Computed values

Ca2Mg3Si4 in C2/m, #12 by r²SCAN => formation enthalpy -0.35 eV per atom
Ge3Sn in P-3m1, #164 by HSE (remark: doubtful: it includes the strain energy of another functional's geometry) => formation enthalpy 0.06 eV per atom
BaAg2AlTe4 in I-42m, #121 by r²SCAN+rVV10 => formation enthalpy -0.72 eV per atom
Ta14NbAl in Cmmm by r²SCAN => formation enthalpy -0.03 eV per atom
alpha-Hg2Te2O7 by r²SCAN => formation enthalpy -0.83 eV per atom
CaEu(CN2)Br2 in Cm, #8 by r²SCAN => formation enthalpy -1.57 eV per atom
BaGeS2 in Pm by GGA-PBEsol => formation enthalpy -1.25 eV per atom
NaAg2SbS4 in I-42m by r²SCAN+rVV10 => formation enthalpy -0.41 eV per atom